Calculated properties

Formula	Space group	Functional	Remark	Result
hexagonal Ba$_2$NbNiO$_6$	P6$_3$mc	r²SCAN+U	-	unit cell volume (Z = 4) 534.8 Å³
Ni2CuIn	P4/mmm	SCAN+rVV10	-	unit cell volume 50.58 Å³; number of formula units Z 1
SrPbN2	I-42d	mBEEF	-	unit cell volume (Z = 4) 301.1 Å³
chalcopyrite cadmium germanium diarsenide	-	HSEsol	-	unit cell volume 392.5 Å³; number of formula units Z 4; volume per atom 24.53 Å³
cubic HfInIrPd	F$\bar{4}$3m	AM05	-	unit cell volume (16 atoms) 270.1 Å³
Ti4CN	I-4m2	DFT (PBEsol)	-	unit cell volume 152.1 Å³; number of atoms in the cell 12
rhombohedral ordered Hg$_{0.5}$Cd$_{0.5}$Te$_{0.5}$Se$_{0.5}$	R3m	r2SCAN meta-GGA	-	unit cell volume (hexagonal axes, 12 atoms) 387.0 Å³
monoclinic BrCINPPb$_2$	Pm	MACE-MPA-0 (machine-learned potential)	-	unit cell volume 426.9 Å³; number of atoms in the cell 14
trigonal Cu$_3$RuSi$_3$	P$\bar{3}$m1	r2SCAN meta-GGA	-	unit cell volume 178.6 Å³; number of atoms in the cell 14
hexagonal NTa$_3$	P6$_3$22	r2SCAN meta-GGA	-	unit cell volume 117.9 Å³; number of formula units Z 2; volume per atom 14.74 Å³
orthorhombic La$_2$Pt$_3$	Cmce	r2SCAN meta-GGA	-	unit cell volume (Z = 4) 453.8 Å³
Ca2Bi	I4/mmm	revTPSS	-	unit cell volume (Z = 4) 395.7 Å³
tetragonal CoCu$_2$Ti	P4mm	EAM (force field)	doubtful: it relaxed to a cell whose proportions differ from the given one's by over 8%	unit cell volume (Z = 1) 52.84 Å³
triclinic potassium pentafluorodistannate(II) (KSn$_2$F$_5$)	P$\bar{1}$	r²SCAN+rVV10	-	unit cell volume (Z = 2) 289.0 Å³
orthorhombic Ba$_2$La$_2$O$_5$	Pbam	r2SCAN meta-GGA	-	unit cell volume 364.5 Å³; number of formula units Z 2; volume per atom 20.25 Å³
trigonal Al$_6$As$_3$In$_2$Sb$_5$	P3m1	DFT (PBEsol)	-	unit cell volume 450.3 Å³; number of formula units Z 1; volume per atom 28.14 Å³
orthorhombic titanium(IV) phosphide (Ti$_3$P$_4$)	Pnma	HSE12	-	unit cell volume (28 atoms) 443.5 Å³
Al5P2AsSb2	Imm2	HSE06 hybrid DFT	-	unit cell volume 484.1 Å³; number of formula units Z 2
trigonal CsFeO$_8$W$_2$	P$\bar{3}$c1	PBE+U	-	unit cell volume (Z = 2) 493.0 Å³
Ag4Zn5Al	P4/mmm	r2SCAN meta-GGA	-	unit cell volume (10 atoms) 155.7 Å³
monoclinic CaGaPt$_2$Sr	C2	HSE06 hybrid DFT	-	unit cell volume (10 atoms) 226.6 Å³
Rh2CuAl4	I4/mmm	DFT (PBEsol)	-	unit cell volume (14 atoms) 198.0 Å³
Cd2Ge	Fm-3m	r2SCAN meta-GGA	-	unit cell volume 278.5 Å³; number of formula units Z 4
Ni3Sn2	R-3m	SevenNet-l3i5 (machine-learned potential)	-	unit cell volume (hexagonal axes, 30 atoms) 469.5 Å³